First-principles data

FeNiSi (space group Pnma), no spin by r2SCAN meta-GGA -> density 7.51 g/cm³, cohesive energy 4.85 eV/atom, states at Fermi level 0.815 per eV per atom
Al2C (space group P21/c) by r2SCAN meta-GGA -> density 2.84 g/cm³, energy above competing phases 57 meV/atom, cohesive energy 5.05 eV/atom, states at Fermi level 0.10 per eV per atom
Pb2HgO2(SO4) (space group P-1) by r2SCAN meta-GGA -> density 7.40 g/cm³, energy above competing phases -10 meV/atom, cohesive energy 3.92 eV/atom
tantalum gallium nitride Ta4Ga2N (space group P4/mmm) by r2SCAN meta-GGA -> density 13.68 g/cm³, energy above competing phases 243 meV/atom, cohesive energy 6.45 eV/atom, states at Fermi level 0.63 per eV per atom
nickel arsenide Ni7As (space group Fm-3m) by r2SCAN meta-GGA -> density 9.27 g/cm³, energy above competing phases 42 meV/atom, cohesive energy 4.48 eV/atom, states at Fermi level 0.89 per eV per atom
Mn4AlSi3N8 (space group P1) by r2SCAN meta-GGA -> density 4.28 g/cm³, energy above competing phases 60 meV/atom, cohesive energy 5.30 eV/atom, states at Fermi level 0.22 per eV per atom
amorphous Ti–Si–O (20.3 at.% Ti, 13 at.% Si and 66.7 at.% O) by r²SCAN+rVV10 (remark: a learned potential made the glass) -> density 3.10 g/cm³
manganese iron boride MnFeB (space group C2/c) by r2SCAN meta-GGA -> density 7.16 g/cm³, energy above competing phases 90 meV/atom, cohesive energy 4.92 eV/atom, states at Fermi level 0.37 per eV per atom
TiW2Mn2 intermetallic (space group R-3m) by r2SCAN meta-GGA -> density 12.02 g/cm³, energy above competing phases 234 meV/atom, cohesive energy 5.26 eV/atom, states at Fermi level 0.87 per eV per atom
TaMoMnFe3 intermetallic (space group P6_3mc) by r2SCAN meta-GGA -> density 10.45 g/cm³, cohesive energy 5.11 eV/atom, states at Fermi level 1.105 per eV per atom
amorphous AsTe (atomic ratio As:Te = 11:89) by r²SCAN+rVV10 (remark: a learned potential made the glass) -> density 5.690 g/cm³, Young's modulus 19.472 GPa, mean coordination 2.362, mean bond length 2.813 Å, formation energy 0.124 eV/atom
InSn intermetallic (space group P6/mmm) by r²SCAN+rVV10 -> density 7.32 g/cm³, cohesive energy 3.01 eV/atom, states at Fermi level 0.499 per eV per atom
strontium copper oxide SrCu2O3 (space group Cmmm) by r²SCAN+U -> density 5.50 g/cm³, energy above competing phases 10 meV/atom
CsThIr4Ge4 (space group P4mm) by r2SCAN meta-GGA -> density 10.72 g/cm³, energy above competing phases 122 meV/atom, cohesive energy 5.55 eV/atom, states at Fermi level 0.61 per eV per atom
Y2HfIn3 intermetallic (space group P4/mmm) by r2SCAN meta-GGA -> density 7.964 g/cm³, mean distance to the nearest neighbour 3.195 Å, lattice constant a 3.324 Å, lattice constant c 13.23 Å, mean distance from the Y site to its 12 nearest neighbours 3.291 Å
Li6Zn2Ta5Sb5O30 (space group P1) by r2SCAN meta-GGA -> density 6.84 g/cm³, energy above competing phases 37 meV/atom, cohesive energy 5.42 eV/atom